When BaMgPdGa [R3m] is calculated with r2SCAN, the interband ε2 (3 eV) is 6.1 and the interband ε2 (5 eV) is 4.0.